First-principles data

Calculations on Mn2CoGaC in P4/mmm with DFT-r2SCAN yield an imaginary part of the interband dielectric function at 0.5 eV of 41, an imaginary part of the interband dielectric function at 0.75 eV of 41, an imaginary part of the interband dielectric function at 1 eV of 31, an imaginary part of the interband dielectric function at 1.25 eV of 19, an imaginary part of the interband dielectric function at 1.5 eV of 17 and an imaginary part of the interband dielectric function at 2 eV of 11.
Calculations on a vanadium-on-scandium antisite defect in orthorhombic scandium orthovanadate (ScVO4) in Cmcm (growth conditions giving the lowest defect formation energy) with r2SCAN with HSE06 band edges (remark: further charges may be stable) yield a formation energy in the +2 charge state with the Fermi level at the valence band maximum of -4.01 eV, a formation energy in the +1 charge state with the Fermi level at the valence band maximum of -2.35 eV, a formation energy in the 0 charge state with the Fermi level at the valence band maximum of 0.31 eV and a formation energy in the -1 charge state with the Fermi level at the valence band maximum of 4.00 eV.
With DFT-r2SCAN, we obtain for D022 HfGa3 in I4/mmm a Hf 5d projected DOS at the Fermi level (states/eV per Hf atom) of 0.53, a Ga 4s projected DOS at the Fermi level (states/eV per Ga atom) of 0.015 and a Ga 4p projected DOS at the Fermi level (states/eV per Ga atom) of 0.12.
Calculations on monoclinic lanthanum orthoantimonate (LaSbO4) in C2/c with DFT-HSE06 yield a calculated largest spacing between adjacent energy levels near the Fermi level of 4.275 eV and a calculated electronic gap between occupied and empty levels of 4.275 eV.
With r2SCAN+rVV10, we obtain for the interface between Na(110) and YB6(111) (calcium hexaboride type) an interfacial cleavage energy of 0.82 J/m², an effective work of adhesion min(W_sep, 2γ_metal) of 0.53 J/m², a θ_c of 0 degrees and an interlayer distance at the interface of 2.29 angstrom.
Calculations on orthorhombic Mg5Rh2Ag in Pbam with DFT-r2SCAN yield a wavelength of the reflectance dip of 480 nm and a dip reflectance of 49 %.
With DFT-HSE06, we obtain for Cu4Ge3O8 in R-3m a calculated minimum vertical gap between the valence and conduction bands of 2.03 eV.
Calculations on cubic Mn6FeGaN2 in Fm-3m with rMS-RPBEl (remark: doubtful: it includes the strain energy of another functional's geometry) yield a heat of formation of 0.02 eV atom⁻¹.
With DFT-r2SCAN, we obtain for La2FeNi3As4 in P-4m2 an electric field gradient V_zz at La of -0.64 ×10²¹ V/m², an EFG asymmetry (La) of 0.54, a magnitude of C_Q(La) of 3.19 MHz, a highest NQR transition frequency for La of 0.663 MHz, an electric field gradient V_zz at Fe of 1.39 ×10²¹ V/m² and an EFG asymmetry (Fe) of 0.00.
Calculations on zircon-type YVO4(110)/tetragonal BaTe2(101) with r2SCAN+rVV10 yield a work of separation (WoS) of 0.578 J/m², a shortest distance across the interface of 2.62 angstrom and an interfacial dipole energy of 1.02 eV.
With DFT-r2SCAN, we obtain for trigonal CaZn2P2 in P-3m1 (temp. 600 K) a median heat-carrier MFP of 22 nm, a median v_g (heat carriers) of 3.1 km s⁻¹ and a median lifetime of the phonons responsible for heat conduction of 6.7 ps.
Calculations on monoclinic BiTiBO5 in C2/c with DFT-r2SCAN yield a magnitude of C_Q(Ti) of 61.0 MHz, a highest NQR transition frequency for Ti of 12.9 MHz, an electric field gradient V_zz at B of 0.093 ×10²¹ V/m², an EFG asymmetry (B) of 0.65, a magnitude of C_Q(B) of 0.091 MHz and a highest NQR transition frequency for B of 0.049 MHz.